{"compound": "Hf2VMo2", "space_group": "R-3m", "method": "SCAN+rVV10", "unit cell volume (hexagonal axes) [Å³]": 252.4, "number of atoms in the cell": 15}
{"compound": "Ta2IrCu", "space_group": "I4/mmm", "method": "LDA", "volume of the unit cell (Z = 2) [Å³]": 118.7}
{"compound": "TaTiC2", "space_group": "P-4m2", "method": "GGA-PBEsol", "unit-cell volume (4 atoms) [Å³]": 53.24}
{"compound": "SrIr2", "space_group": "Fd-3m", "method": "r²SCAN", "unit cell volume [Å³]": 456.5, "number of formula units Z": 8}
{"compound": "LiInO2", "space_group": "I41/amd", "method": "r²SCAN", "volume of the conventional unit cell (Z = 4) [Å³]": 174.5}
{"compound": "Cu2HgSnS2Te2", "space_group": "Fmm2", "method": "SCAN+rVV10", "volume of the unit cell (32 atoms) [Å³]": 800.3}
{"compound": "B2 ScAl", "space_group": "Pm-3m", "method": "r²SCAN", "cell volume (2 atoms) [Å³]": 38.36, "volume per atom [Å³]": 19.18}
{"compound": "Cu2GaAlO4", "space_group": "R-3m", "method": "r²SCAN", "unit-cell volume (hexagonal axes, 24 atoms) [Å³]": 249.4, "volume per atom [Å³]": 10.39}
{"compound": "EuIrGe", "space_group": "Pnma", "method": "GGA-PBE", "unit-cell volume (12 atoms) [Å³]": 240.8}
{"compound": "Ca3PCl3 perovskite", "method": "GGA-PBE", "unit cell volume (Z = 1) [Å³]": 186.5}
{"compound": "RbKTiO2(O2)", "space_group": "Cc", "method": "HSE06", "volume of the conventional unit cell (28 atoms) [Å³]": 438.8}
{"compound": "Ru3Pd3Al2Ga4", "space_group": "C2/m", "method": "r²SCAN", "conventional cell volume [Å³]": 332.0, "number of formula units Z": 2}
{"compound": "RbAg2AuSe2", "space_group": "C2/m", "method": "r2SCAN+D3(BJ)-ATM", "conventional cell volume (12 atoms) [Å³]": 350.8, "volume per atom [Å³]": 29.23}
{"compound": "HgPdO2", "space_group": "Pmna", "method": "GGA-PBE", "conventional cell volume [Å³]": 122.7, "number of formula units Z": 2, "volume per atom [Å³]": 15.33}
{"compound": "Pt2PbSi2", "space_group": "P63/mmc", "method": "PET-MAD-S 1.6 (machine-learned potential)", "volume of the conventional unit cell (10 atoms) [Å³]": 185.0}
{"compound": "CoAuSn8", "space_group": "C222", "method": "PET-OMat-S (machine-learned potential)", "unit cell volume (Z = 2) [Å³]": 490.1}
{"compound": "CaNdGa3O7", "space_group": "P21", "method": "HSE06", "unit cell volume (Z = 2) [Å³]": 328.6}
{"compound": "MnO", "space_group": "I-4m2", "method": "HSE06", "conventional cell volume [Å³]": 52.32, "number of atoms in the cell": 4, "volume per atom [Å³]": 13.08}
{"compound": "Si3PS", "space_group": "C2/m", "method": "r2SCAN+rVV10", "volume of the conventional unit cell [Å³]": 422.0, "number of atoms in the cell": 20}
{"compound": "Li2MnF6", "space_group": "P42/mnm", "method": "GGA-PBEsol", "unit cell volume [Å³]": 183.4, "number of atoms in the cell": 18}
{"compound": "YHSe", "space_group": "P-6m2", "method": "r²SCAN", "volume of the conventional unit cell (3 atoms) [Å³]": 50.04, "volume per atom [Å³]": 16.68}
{"compound": "Sc6As4SeS", "space_group": "C2", "method": "PET-MAD-S 1.6 (machine-learned potential)", "unit cell volume [Å³]": 481.1, "number of formula units Z": 2}
{"compound": "BaSrAg2Sb2", "space_group": "P-3m1", "method": "GGA-PBEsol", "remark": "doubtful: it relaxed to a cell whose proportions differ from the given one's by over 8%", "volume of the unit cell [Å³]": 172.8, "number of formula units Z": 1}
{"compound": "ArTlTaCl6", "space_group": "F-43m", "method": "r2SCAN+rVV10", "volume of the unit cell [Å³]": 966.2, "number of formula units Z": 4}